{"formula": "Zr2TaTe6", "sg": "C2/m", "case": "+1.5% shear strain between [100] and [010]", "xc": "r2SCAN+D3(BJ)", "electronic DOS in a window of about ±0.2 eV centered on the Fermi energy [states/eV per atom]": 0.432, "E_strain [meV per atom]": 0.495, "shear stress σs [GPa]": 0.367}
{"formula": "NiMnSe2", "sg": "P-3m1", "case": "(10-10) facet, 12.6 Å slab", "xc": "DFT (r2SCAN)", "electronic DOS in a window of about ±0.2 eV centered on the Fermi energy [states/eV per atom]": 0.630, "spin polarization near the Fermi level [%]": -18.56, "max. atomic spin moment ms [μB]": 4.551}